Simulation summary

LiAg2PdBr6 (P1)
functional: r2SCAN+rVV10 shifted to the HSE06 gap
calculated E_onset − E_g: 0.12 eV
photon energy hν at the 10 per micron onset of direct absorption: 1.46 eV
direct absorption coefficient at 589 nm: 8.7 per μm
ideal solar cell efficiency for a 0.5 μm thick absorber with direct absorption only: 29.5 %